Task: estimate the BLYP result for monoclinic calcium aluminum tantalum oxide Ca2AlTaO6 (#14) (remark: of the electrons alone, at long wavelengths).
Answer: index of refraction 2.06 and optical birefringence 0.0169